First-principles data

Formula & Symmetry & Method & Result \\
\hline
CuBe2BS4 & Pmn21 & r²SCAN & unit cell volume 228.6 Å³; number of formula units Z 2 \\
GaTlS2 & P-6m2 & DFT-LDA & unit cell volume (8 atoms) 187.8 Å³ \\
Al2PdPtLa & P4/nmm & PET-MAD-S 1.6 (machine-learned potential) & unit cell volume 196.4 Å³; number of formula units Z 2 \\
Ga3CuCo & P3m1 & PET-OMat-S (machine-learned potential) & unit cell volume (5 atoms) 72.68 Å³ \\
Al4TaC4 & P-3m1 & SevenNet-0 (machine-learned potential) & unit cell volume 208.1 Å³; number of atoms in the cell 18; volume per atom 11.56 Å³ \\
AlScSi2O7 & C2 & SevenNet-0 (machine-learned potential) & unit cell volume 235.8 Å³; number of atoms in the cell 22 \\
VBi2AsO8 & I-4 & PET-OMAD-S (machine-learned potential) & unit cell volume 303.7 Å³; number of atoms in the cell 24; volume per atom 12.66 Å³ \\
SnAuF3 & P-1 & r2SCAN+rVV10 & unit cell volume (Z = 16) 1266 Å³; volume per atom 15.82 Å³ \\
SrNa3Cs4SbTe3 & C2/m & HSE06+D3 & unit cell volume (48 atoms) 1879 Å³ \\
PdSi2 & Fm-3m & LAK & unit cell volume (Z = 4) 196.7 Å³ \\
BaYCuCoO5 & P4mm & r2SCAN+U & unit cell volume (9 atoms) 114.3 Å³ \\
Ti3YB8 & P6/mmm & r²SCAN & unit cell volume (Z = 1) 113.3 Å³; volume per atom 9.443 Å³ \\